Computed values

| crystal | symmetry | method | result |
|---|---|---|---|
| orthorhombic V₄GaAl | Cmmm | r²SCAN | Al quadrupolar coupling constant CQ (absolute value) 7.96 MHz; highest pure quadrupole resonance frequency of aluminum 2.38 MHz |
| orthorhombic Ba₅ZnIn₂ | Pbam | r²SCAN | In quadrupolar coupling constant CQ (absolute value) 138 MHz; highest pure quadrupole resonance frequency of indium 21.5 MHz |